{"formula": "CsInI2", "sg": "P4/mmm", "xc": "r²SCAN+rVV10", "atomic volume [Å^3/atom]": 41.1}
{"formula": "tetragonal Pt₂CaO₄", "sg": "P4₂/mmc", "xc": "r²SCAN", "atomic volume [Å^3/atom]": 13.2}